Calculated properties

| Crystal | Space group | Theory | Result |
|---|---|---|---|
| HfSnS2Se2 | P2/m | PBE+D3(BJ) | cell volume 141.4 Å³; number of atoms in the cell 6 |
| orthorhombic Pt3In2Si | Cmcm, orthorhombic | r2SCAN | unit cell volume 439.4 Å³; number of atoms in the cell 24 |
| monoclinic GaSCl | P2_1/m, monoclinic | rVV10 | volume of the unit cell 145.2 Å³; number of formula units Z 2 |
| ε-cobalt monosilicide | - | PET-OMat-S+D3(BJ) (machine-learned potential) | cell volume V 83.96 Å³; number of formula units Z 4 |
| NaCeP2Se6 | P21/c | PBE | unit cell volume 1066 Å³; number of formula units Z 4; volume per atom 26.65 Å³ |
| triclinic Lu17PdAl6O36 | P1, triclinic | r2SCAN | volume of the unit cell 738.0 Å³; number of atoms in the cell 60 |
| KHI2 | C2/c | PBEsol | conventional cell volume (Z = 4) 603.3 Å³; volume per atom 37.70 Å³ |
| tetragonal CsSn2Cl5 | I4/mcm, tetragonal | PBE | unit-cell volume (Z = 4) 1060 Å³ |